Calculated properties

compound & space group & theory & result \\
\hline
BaLaIr & P-3m1 & r2SCAN+rVV10 & states at the Fermi level 0.63 per eV per atom \\
Ti4C2SeS & P-6m2 & DFT (r2SCAN) & electrons per atom (filled shells, S 3p) 4.7; band centre from the Fermi level (filled shells, S 3p) -5.09 eV \\